Task: estimate the r2SCAN+D3(BJ) result for MgCd2Cl6 (space group #162).
Answer: cell volume 214.1 Å³ and number of formula units Z 1

Task: estimate the DFT-r2SCAN result for Th3Cd5 (space group #63).
Answer: volume of the unit cell 864.2 Å³ and number of formula units Z 4

Task: estimate the DFT-PBEsol result for Au2PdSn2Sb (space group #115).
Answer: volume of the conventional unit cell (6 atoms) 136.4 Å³

Q: What does DFT-PBEsol give for CuScO2 (space group #123)?
A: The unit cell volume is 40.92 Å³ and the number of atoms in the cell is 4.

Q: What does r2SCAN+rVV10 give for L10 AgSbTe2?
A: The unit cell volume (4 atoms) is 110.8 Å³.

Q: What does DFT-HSE06 give for KYS2 (space group #166)?
A: The unit-cell volume (hexagonal axes, Z = 3) is 310.4 Å³.

Q: What does r2SCAN+D4 give for SbF3 (space group Ama2)?
A: The volume of the unit cell (16 atoms) is 255.0 Å³.

Q: What does DFT-r2SCAN give for Na5CuN2 (space group #139)?
A: The unit-cell volume is 367.6 Å³ and the number of formula units Z is 2.

Q: What does DFT-r2SCAN give for LaCeH2Te2 (space group #187)?
A: The unit cell volume is 135.8 Å³ and the number of atoms in the cell is 6.

Task: estimate the r2SCAN+U result for MnReBr6 (space group #189).
Answer: unit cell volume (16 atoms) 508.2 Å³ and volume per atom 31.76 Å³

Q: What does SevenNet-0 (machine-learned potential) give for BaMgZn2Ga2 (space group P-3m1)?
A: The unit-cell volume is 138.7 Å³ and the number of formula units Z is 1.

Q: What does DFT-HSE06 give for wurtz-stannite AgCd2GaSe4 (space group #31)?
A: The cell volume is 434.0 Å³, the number of formula units Z is 2 and the volume per atom is 27.13 Å³.

Task: estimate the DFT-r2SCAN result for kappa-Zr9Re4B.
Answer: unit cell volume 541.5 Å³ and number of formula units Z 2

Task: estimate the DFT-PBEsol result for Cu2MgSnSe4 (space group I-42m).
Answer: cell volume 377.7 Å³ and number of atoms in the cell 16

Task: estimate the DFT-r2SCAN result for WRh (space group #51).
Answer: unit cell volume 58.48 Å³ and number of atoms in the cell 4

Task: estimate the r2SCAN+rVV10 result for FePt4 (space group #87).
Answer: unit-cell volume (Z = 2) 146.7 Å³